Simulation summary

Task: estimate the DFT (r2SCAN) result for Ag14InGa [Amm2].
Answer: cell volume V (32 atoms) 560.6 Å³ and volume per atom 17.52 Å³

Q: What does DFT (LDA) give for Ba2TiNbO6 [Fm-3m]?
A: The unit cell volume is 513.4 Å³ and the number of atoms in the cell is 40.

Task: estimate the HISS result for Mg4IrRhGe2 [P-6m2].
Answer: cell volume V 136.5 Å³ and number of atoms in the cell 8

Q: What does DFT-PBEsol give for RbTlBr4 [P2_1/c]?
A: The volume of the unit cell is 437.3 Å³, the number of formula units Z is 2 and the volume per atom is 36.44 Å³.

Task: estimate the MACE-MPA-0 (machine-learned potential) result for VTiCN [R3m].
Answer: unit cell volume (hexagonal axes, 12 atoms) 111.1 Å³

Q: What does rigid-ion Morse (force field) give for SnSi2O6 [C2/c]?
A: The unit cell volume (Z = 4) is 440.1 Å³.

Task: estimate the EAM (force field) result for MgZr3 [P-6m2].
Answer: unit cell volume (4 atoms) 90.52 Å³ and volume per atom 22.63 Å³

Task: estimate the DFT (r2SCAN) result for altaite (lead(II) telluride).
Answer: volume of the conventional unit cell (8 atoms) 278.9 Å³

Q: What does r2SCAN+rVV10 give for RbNaIrCl6 [P312]?
A: The unit cell volume (9 atoms) is 268.2 Å³.

Q: What does r2SCAN+U give for GdCr3(BO3)4 [R32]?
A: The unit-cell volume (hexagonal axes) is 586.2 Å³ and the number of atoms in the cell is 60.

Task: estimate the DFT (r2SCAN) result for NbCr4C3 [R-3m].
Answer: unit cell volume (hexagonal axes, Z = 3) 267.8 Å³

Q: What does hybrid DFT (HSE06) give for LiAsN2 [I-42d]?
A: The cell volume V (Z = 4) is 172.5 Å³.

Task: estimate the DFT (r2SCAN) result for FrCdI3 [C2/m].
Answer: unit cell volume (20 atoms) 995.1 Å³

Task: estimate the SevenNet-l3i5 (machine-learned potential) result for TiTaO4 [Cmmm].
Answer: unit cell volume 137.6 Å³ and number of formula units Z 2

Task: estimate the revTPSS result for RhPtBe4 [F222].
Answer: cell volume V (24 atoms) 241.4 Å³

Q: What does DFT (r2SCAN) give for FeCoB [P4/mbm]?
A: The unit cell volume is 106.4 Å³ and the number of formula units Z is 4.

Q: What does RPBE give for ordered LiI0.5Br0.5 [P4/mmm]?
A: The unit-cell volume is 103.3 Å³, the number of atoms in the cell is 4 and the volume per atom is 25.83 Å³.

Q: What does PET-OMAD-S (machine-learned potential) give for umangite (Cu3Se2)?
A: The cell volume V is 167.9 Å³ and the number of formula units Z is 2.

Task: estimate the DFT-PBEsol result for CdGeAs4N2 [P-6m2].
Answer: unit cell volume 132.0 Å³ and number of formula units Z 1

Task: estimate the SevenNet-l3i5 (machine-learned potential) result for manganese(II) telluride [P6_3/mmc] (remark: not the ground state).
Answer: cell volume (Z = 2) 91.30 Å³ and volume per atom 22.83 Å³

Task: estimate the DFT-PBEsol result for ordered In0.8Ga0.2Sb [R-3m].
Answer: unit cell volume (hexagonal axes) 797.7 Å³ and number of atoms in the cell 30

Q: What does MACE-MPA-0 (machine-learned potential) give for InAl3N4 [P3m1]?
A: The unit cell volume is 94.98 Å³, the number of formula units Z is 1 and the volume per atom is 11.87 Å³.

Q: What does DFT-PBE give for ThPo [Pm-3m]?
A: The unit cell volume (2 atoms) is 61.52 Å³.

Q: What does r2SCAN+rVV10 give for sodium hydrogen sulfide [Imm2]?
A: The unit cell volume (Z = 2) is 101.5 Å³.

Q: What does DFT (r2SCAN) give for Tm4IrHg3 [Im-3m]?
A: The unit cell volume is 361.0 Å³, the number of formula units Z is 2 and the volume per atom is 22.56 Å³.

Q: What does DFT-PBE give for WPt [Pmma]?
A: The unit cell volume (Z = 2) is 62.12 Å³.

Task: estimate the PET-OMat-S (machine-learned potential) result for SnSb [P6/mmm].
Answer: unit cell volume (2 atoms) 57.78 Å³

Q: What does optB88-vdW give for Sn5Si3 [Cm]?
A: The cell volume is 485.3 Å³ and the number of formula units Z is 2.

Task: estimate the DFT (r2SCAN) result for La3GaN4 [Pmc2_1].
Answer: conventional cell volume 275.2 Å³ and number of atoms in the cell 16

Task: estimate the rev-vdW-DF2 result for Pb4C3Ge [P3m1].
Answer: cell volume V 175.6 Å³ and number of formula units Z 1

Q: What does DFT (r2SCAN) give for MgGa2GeN4 [R3m]?
A: The cell volume V (hexagonal axes) is 280.6 Å³, the number of atoms in the cell is 24 and the volume per atom is 11.69 Å³.

Task: estimate the DFT (LDA) result for GaSe [F-43m].
Answer: cell volume V 224.4 Å³ and number of atoms in the cell 8